Calculated properties

TiOCl [Pmmn] (absolute temperature 600 K) was studied in r²SCAN+U+rVV10, where its third-order force as a percentage of the second-order force for classical thermal displacements equals 24, its Γ_4ph as a percentage of Γ_total for heat-carrying phonons equals 24 and its percentage of lattice thermal conductivity from wave-like tunnelling equals 7. Within r²SCAN, RbGa3 [I-4m2] (absolute temperature 600 K) is found to have a third-order force as a percentage of the second-order force for classical thermal displacements of 29, a Γ_4ph as a percentage of Γ_total for heat-carrying phonons of 14 and a percentage of lattice thermal conductivity from wave-like tunnelling of 23. Within r²SCAN, RbTmO2 [R-3m] (absolute temperature 600 K) is found to have a third-order force as a percentage of the second-order force for classical thermal displacements of 25, a Γ_4ph as a percentage of Γ_total for heat-carrying phonons of 21 and a percentage of lattice thermal conductivity from wave-like tunnelling of 6. ordered CdTe0.875Se0.125 [F-43m] (absolute temperature 300 K) was studied in r²SCAN+rVV10, where its third-order force as a percentage of the second-order force for classical thermal displacements equals 24 and its Γ_4ph as a percentage of Γ_total for heat-carrying phonons equals 32. Within r²SCAN, V3S4 [P6_3/m] (absolute temperature 300 K) is found to have a third-order force as a percentage of the second-order force for classical thermal displacements of 17, a Γ_4ph as a percentage of Γ_total for heat-carrying phonons of 9 and a percentage of lattice thermal conductivity from wave-like tunnelling of 3. Within r²SCAN, Cu3VTe3Se [R3m] (at 300 K) is found to have a third-order force as a percentage of the second-order force for classical thermal displacements of 20, a Γ_4ph as a percentage of Γ_total for heat-carrying phonons of 10 and a percentage of lattice thermal conductivity from wave-like tunnelling of 1. HgP2 [Pna2_1] (absolute temperature 600 K) was studied in r²SCAN, where its third-order force as a percentage of the second-order force for classical thermal displacements equals 26, its Γ_4ph as a percentage of Γ_total for heat-carrying phonons equals 27 and its percentage of lattice thermal conductivity from wave-like tunnelling equals 11. Mg6SiO8 [Fm-3m] (absolute temperature 300 K) was studied in r²SCAN, where its third-order force as a percentage of the second-order force for classical thermal displacements equals 12, its Γ_4ph as a percentage of Γ_total for heat-carrying phonons equals 3 and its percentage of lattice thermal conductivity from wave-like tunnelling equals 4. ordered Sr0.8Ca0.2Te [I4/mmm] (absolute temperature 600 K) was studied in r²SCAN+rVV10, where its third-order force as a percentage of the second-order force for classical thermal displacements equals 26, its Γ_4ph as a percentage of Γ_total for heat-carrying phonons equals 22 and its percentage of lattice thermal conductivity from wave-like tunnelling equals 8. omega-phase Zr (absolute temperature 300 K) was studied in r²SCAN, where its third-order force as a percentage of the second-order force for classical thermal displacements equals 13, its Γ_4ph as a percentage of Γ_total for heat-carrying phonons equals 8 and its percentage of lattice thermal conductivity from wave-like tunnelling equals 1.